Computed values

formula	symmetry	functional	result
AlBAsSb	R3m, rhombohedral	DFT (LDA)	cell volume V (hexagonal axes, Z = 3) 224.4 Å³
Cs2AgAuO2	Imm2	DFT-r2SCAN	unit cell volume 649.7 Å³; number of atoms in the cell 24; volume per atom 27.07 Å³
Zr2N2S	I4/mmm, tetragonal	DFT-HSE06	unit cell volume (10 atoms) 203.8 Å³
MgNa6Cl8 Suzuki phase	-	r2SCAN+rVV10	unit cell volume 1355 Å³; number of formula units Z 4
YPt2In	P63/mmc	DFT-r2SCAN	unit-cell volume (Z = 2) 161.5 Å³; volume per atom 20.19 Å³
In2Ga3SbAs4	R3m	PET-MAD-S 1.6 (machine-learned potential)	unit cell volume (hexagonal axes, 30 atoms) 787.2 Å³
Ag8ScAs	Cmcm, orthorhombic	DFT-r2SCAN	conventional cell volume 712.4 Å³; number of formula units Z 4
tetragonal TiPbO3	-	LAK	unit cell volume 68.88 Å³; number of atoms in the cell 5
ZrPbO3	R-3, rhombohedral	r2SCAN+rVV10	unit cell volume (hexagonal axes) 492.8 Å³; number of formula units Z 6
Cs2AsF5	I4mm	DFT-r2SCAN	unit cell volume 362.9 Å³; number of atoms in the cell 16
1T-NbSe2	-	rVV10	unit cell volume (Z = 1) 67.88 Å³
ZnHg2CdS4	Cm, monoclinic	DFT-HSE06	volume of the unit cell 387.4 Å³; number of formula units Z 2; volume per atom 24.21 Å³
WTaTiN3	Pm, monoclinic	rev-vdW-DF2	volume of the conventional unit cell (12 atoms) 121.8 Å³; volume per atom 10.15 Å³
Cu2GeS3	Cmc2_1, orthorhombic	DFT-r2SCAN	unit cell volume 438.9 Å³; number of atoms in the cell 24
AlYTe2	Pm, monoclinic	r2SCAN+rVV10	unit-cell volume (Z = 1) 105.8 Å³
BaMn3C4O12	R32, rhombohedral	r2SCAN+U	volume of the unit cell (hexagonal axes) 710.4 Å³; number of atoms in the cell 60
fluorite-type SnO2	Fm-3m, cubic	DFT-PBE	unit cell volume 136.5 Å³; number of formula units Z 4; volume per atom 11.37 Å³
TaSi	Pnma, orthorhombic	PET-OMAD-S (machine-learned potential)	unit cell volume 120.3 Å³; number of formula units Z 4
Co8Zr6Be15	Fm-3m, cubic	DFT-PBE	volume of the conventional unit cell 1327 Å³; number of atoms in the cell 116
Li2CrMoS4	P2/c	DFT-r2SCAN	volume of the conventional unit cell (16 atoms) 255.8 Å³
KRb2SbBr6	P2_1/c, monoclinic	r2SCAN+rVV10	unit cell volume 730.6 Å³; number of formula units Z 2; volume per atom 36.53 Å³
Heusler SnCoCu2	-	DFT-PBEsol	unit-cell volume (16 atoms) 212.3 Å³
Si2GeO6	C2, monoclinic	rigid-ion Morse (force field)	unit cell volume (18 atoms) 247.3 Å³; volume per atom 13.74 Å³
PdBa2H4	I4/mmm, tetragonal	r2SCAN+rVV10	volume of the unit cell (14 atoms) 243.3 Å³